Experiment gives CaSi2 (C12, R-3m) a density of 2.5 g/cm³. DFT-r2SCAN gives AlB2-type calcium disilicide (CaSi2) an E_hull of 94 meV/atom, a cohesive energy Ec of 4.14 eV per atom, a D(EF) of 0.51 per eV per atom, a Sommerfeld constant without mass enhancement of 3.60 mJ/(mol K²) and a crystallographic density Dx of 2.62 g/cm3.
r2SCAN+rVV10 gives tetragonal Ag2InSnTe4 [I-42m, tetragonal] an E_hull of 88 meV/atom, a cohesive energy Ec of 2.99 eV per atom, a D(EF) of 0.36 per eV per atom, a Sommerfeld constant without mass enhancement of 6.72 mJ/(mol K²), a crystallographic density Dx of 5.78 g/cm3 and a heat of formation with spin-orbit effects included of -0.173 eV per atom.
Experiment gives MnSe (α, Fm-3m) a standard entropy of 90.8 J/(mol K) (298.15 K). DFT-r2SCAN gives zinc-blende manganese monoselenide (MnSe) [F-43m, cubic] a S_vib at 50 K of 11.6 J/(mol K), a S_vib at 100 K of 29.2 J/(mol K), a S_vib at 200 K of 56.8 J/(mol K), a S_vib at 298 K of 75.2 J/(mol K), a S_vib at 600 K of 109.0 J/(mol K) and a S_vib at 1000 K of 134.4 J/(mol K).
PBEsol+DMFT gives orthorhombic FeRe2Sn3 [Cmmm, orthorhombic] an electronic specific-heat coefficient γ of 67.92 mJ/(mol K²).
DFT-r2SCAN predicts that LuCuO3 [Pnma] has an isochoric heat capacity CV at T = 50 K of 15.5 J/(mol K), an isochoric heat capacity CV at T = 100 K of 40.0 J/(mol K), an isochoric heat capacity CV at T = 200 K of 77.0 J/(mol K), an isochoric heat capacity CV at T = 298 K of 97.0 J/(mol K), an isochoric heat capacity CV at T = 600 K of 116.5 J/(mol K) and an isochoric heat capacity CV at T = 1000 K of 121.5 J/(mol K).
r2SCAN+U+rVV10 predicts that trigonal Br6LiMnSr [P312, trigonal] has an E_hull of 95 meV/atom, a D(EF) of 0.63 per eV per atom, a Sommerfeld constant without mass enhancement of 13.32 mJ/(mol K²) and a crystallographic density Dx of 4.03 g/cm3.
DFT-r2SCAN predicts that tetragonal AlCoPt6 [P4/mmm, tetragonal] has an E_hull of 20 meV/atom, a cohesive energy Ec of 5.71 eV per atom, a D(EF) of 0.74 per eV per atom, a Sommerfeld constant without mass enhancement of 14.00 mJ/(mol K²), a crystallographic density Dx of 17.83 g/cm3 and a heat of formation with spin-orbit effects included of -0.392 eV per atom.
PBEsol+DMFT predicts that tetragonal AuNiZn4 [P4/mmm, tetragonal] (constrained to the Pt4NiAu lattice) has an electronic specific-heat coefficient γ of 5.424 mJ/(mol K²).
DFT-r2SCAN predicts that cubic Cu3Ni [Pm-3m, cubic] has a S_vib at 50 K of 6.8 J/(mol K), a S_vib at 100 K of 33.2 J/(mol K), a S_vib at 200 K of 84.0 J/(mol K), a S_vib at 298 K of 120.0 J/(mol K), a S_vib at 600 K of 186.8 J/(mol K) and a S_vib at 1000 K of 237.2 J/(mol K).
DFT-r2SCAN predicts that orthorhombic GaNb3Si [Cmmm, orthorhombic] has an E_hull of 2 meV/atom, a cohesive energy Ec of 5.97 eV per atom, a D(EF) of 0.35 per eV per atom, a Sommerfeld constant without mass enhancement of 4.15 mJ/(mol K²) and a crystallographic density Dx of 7.67 g/cm3.
DFT-r2SCAN predicts that La6InGa5 [Immm] has an E_hull of 68 meV/atom, a cohesive energy Ec of 3.97 eV per atom, a D(EF) of 0.43 per eV per atom, a Sommerfeld constant without mass enhancement of 12.2 mJ/(mol K²) and a crystallographic density Dx of 6.51 g/cm3.
r2SCAN+rVV10 gives triclinic C10H12FeN6O2PdS4 [P-1, triclinic] an isochoric heat capacity CV at T = 50 K of 122 J/(mol K), an isochoric heat capacity CV at T = 100 K of 241 J/(mol K), an isochoric heat capacity CV at T = 200 K of 371 J/(mol K), an isochoric heat capacity CV at T = 298 K of 450 J/(mol K), an isochoric heat capacity CV at T = 600 K of 619 J/(mol K) and an isochoric heat capacity CV at T = 1000 K of 734 J/(mol K).
r2SCAN+rVV10 predicts that monoclinic Au2Bi6Pd [P21/c, monoclinic] has an E_hull of 67 meV/atom, a cohesive energy Ec of 3.05 eV per atom, a D(EF) of 0.48 per eV per atom, a Sommerfeld constant without mass enhancement of 10.26 mJ/(mol K²), a crystallographic density Dx of 12.19 g/cm3 and a heat of formation with spin-orbit effects included of 0.020 eV per atom.
DFT-r2SCAN gives triclinic CuO10U3 [P-1, triclinic] a S_vib at 50 K of 28 J/(mol K), a S_vib at 100 K of 95 J/(mol K), a S_vib at 200 K of 225 J/(mol K), a S_vib at 298 K of 329 J/(mol K), a S_vib at 600 K of 543 J/(mol K) and a S_vib at 1000 K of 714 J/(mol K).
In experiments on BN (F-43m), the heat capacity is 16.03 J/(mol K) (c-BN (zincblende), 300 K). DFT-r2SCAN predicts that c-boron nitride (BN) has an isochoric heat capacity CV at T = 50 K of 0.0 J/(mol K), an isochoric heat capacity CV at T = 100 K of 0.8 J/(mol K), an isochoric heat capacity CV at T = 200 K of 6.6 J/(mol K), an isochoric heat capacity CV at T = 298 K of 15.8 J/(mol K), an isochoric heat capacity CV at T = 600 K of 35.2 J/(mol K) and an isochoric heat capacity CV at T = 1000 K of 43.8 J/(mol K).
DFT-r2SCAN predicts that monoclinic CrNi6Rh2 [C2/m, monoclinic] has an E_hull of 50 meV/atom, a cohesive energy Ec of 4.70 eV per atom, a D(EF) of 1.03 per eV per atom, a Sommerfeld constant without mass enhancement of 21.78 mJ/(mol K²) and a crystallographic density Dx of 9.70 g/cm3.
PBEsol+DMFT predicts that cubic CoFeSiW [F-43m, cubic] (constrained to the NbFeCoSi lattice) has an electronic specific-heat coefficient γ of 49.92 mJ/(mol K²).
DFT-r2SCAN predicts that monoclinic C3N2Ti6 [C2/m, monoclinic] has an isochoric heat capacity CV at T = 50 K of 7 J/(mol K), an isochoric heat capacity CV at T = 100 K of 48 J/(mol K), an isochoric heat capacity CV at T = 200 K of 140 J/(mol K), an isochoric heat capacity CV at T = 298 K of 194 J/(mol K), an isochoric heat capacity CV at T = 600 K of 249 J/(mol K) and an isochoric heat capacity CV at T = 1000 K of 265 J/(mol K).
DFT-r2SCAN gives cubic MnRuTaTi [F-43m, cubic] an E_hull of 57 meV/atom, a cohesive energy Ec of 5.97 eV per atom, a D(EF) of 0.25 per eV per atom, a Sommerfeld constant without mass enhancement of 2.36 mJ/(mol K²), a crystallographic density Dx of 11.12 g/cm3 and a heat of formation with spin-orbit effects included of -0.433 eV per atom.
DFT-r2SCAN predicts that trigonal OTi3 [P312, trigonal] has an isochoric heat capacity CV at T = 50 K of 7.6 J/(mol K), an isochoric heat capacity CV at T = 100 K of 34.0 J/(mol K), an isochoric heat capacity CV at T = 200 K of 69.6 J/(mol K), an isochoric heat capacity CV at T = 298 K of 83.6 J/(mol K), an isochoric heat capacity CV at T = 600 K of 95.2 J/(mol K) and an isochoric heat capacity CV at T = 1000 K of 98.0 J/(mol K).
PBEsol+DMFT predicts that tetragonal MnNb10Re [I4/mmm, tetragonal] has an electronic specific-heat coefficient γ of 29.06 mJ/(mol K²).
PBEsol+DMFT gives FeIr2 [P-3m1] an electronic specific-heat coefficient γ of 28.497 mJ/(mol K²).
PBEsol+DMFT gives TaTiFe4 [F-43m] an electronic specific-heat coefficient γ of 54.822 mJ/(mol K²).
r2SCAN+rVV10 gives monoclinic La6SSb3Se2 [C2/m, monoclinic] an E_hull of 21 meV/atom, a cohesive energy Ec of 5.44 eV per atom, a D(EF) of 0.43 per eV per atom, a Sommerfeld constant without mass enhancement of 12.2 mJ/(mol K²), a crystallographic density Dx of 6.22 g/cm3 and a heat of formation with spin-orbit effects included of -1.919 eV per atom.
DFT-r2SCAN gives orthorhombic AlFeSi2 [Cmcm, orthorhombic] an E_hull of 66 meV/atom, a cohesive energy Ec of 4.56 eV per atom, a D(EF) of 0.37 per eV per atom, a Sommerfeld constant without mass enhancement of 3.44 mJ/(mol K²) and a crystallographic density Dx of 4.50 g/cm3.
DFT-r2SCAN gives Hf2Ni2Pd [P4/mbm] an E_hull of 10 meV/atom, a cohesive energy Ec of 5.82 eV per atom, a D(EF) of 0.61 per eV per atom, a Sommerfeld constant without mass enhancement of 7.15 mJ/(mol K²), a crystallographic density Dx of 12.44 g/cm3 and a heat of formation with spin-orbit effects included of -0.598 eV per atom.
DFT-r2SCAN gives orthorhombic Mg5Sn2 [Ibam, orthorhombic] an E_hull of 85 meV/atom, a cohesive energy Ec of 2.29 eV per atom, a D(EF) of 0.36 per eV per atom, a Sommerfeld constant without mass enhancement of 5.95 mJ/(mol K²), a crystallographic density Dx of 3.69 g/cm3 and a heat of formation with spin-orbit effects included of -0.138 eV per atom.
r2SCAN+rVV10 predicts that monoclinic O4Pt [C2/m, monoclinic] has a S_vib at 50 K of 19.5 J/(mol K), a S_vib at 100 K of 49.0 J/(mol K), a S_vib at 200 K of 93.5 J/(mol K), a S_vib at 298 K of 127.5 J/(mol K), a S_vib at 600 K of 199.5 J/(mol K) and a S_vib at 1000 K of 259.0 J/(mol K).
DFT-r2SCAN gives Tl2Ba4Cu2HgO10 [I4/mmm] an E_hull of 0.0 meV/atom, a cohesive energy Ec of 4.27 eV per atom, a D(EF) of 0.05 per eV per atom, a Sommerfeld constant without mass enhancement of 2.1 mJ/(mol K²), a crystallographic density Dx of 7.47 g/cm3 and a heat of formation with spin-orbit effects included of -1.690 eV per atom.
DFT-r2SCAN gives monoclinic SrTeO3 (strontium tellurite) [P21/c, monoclinic] a S_vib at 50 K of 14.0 J/(mol K), a S_vib at 100 K of 44.0 J/(mol K), a S_vib at 200 K of 95.0 J/(mol K), a S_vib at 298 K of 133.0 J/(mol K), a S_vib at 600 K of 210.0 J/(mol K) and a S_vib at 1000 K of 271.5 J/(mol K).
PBEsol+DMFT gives trigonal H6LiMnTl2 [P-3m1, trigonal] (external pressure of 6 GPa) an electronic specific-heat coefficient γ of 46.23 mJ/(mol K²).
DFT-r2SCAN predicts that orthorhombic Ba2O5W [Pnma, orthorhombic] has an isochoric heat capacity CV at T = 50 K of 46.4 J/(mol K), an isochoric heat capacity CV at T = 100 K of 88.8 J/(mol K), an isochoric heat capacity CV at T = 200 K of 136.8 J/(mol K), an isochoric heat capacity CV at T = 298 K of 161.6 J/(mol K), an isochoric heat capacity CV at T = 600 K of 187.2 J/(mol K) and an isochoric heat capacity CV at T = 1000 K of 195.2 J/(mol K).